Simulation summary

At the DFT (r2SCAN) level, GaCa3Na3P4 in P63mc, hexagonal (remark: without LO-TO splitting) shows a top optical phonon of 336 cm-1.

According to DFT (r2SCAN), CoMo4Zr9 in P63/mmc, hexagonal (remark: without LO-TO splitting) has a top optical phonon of 245 cm-1.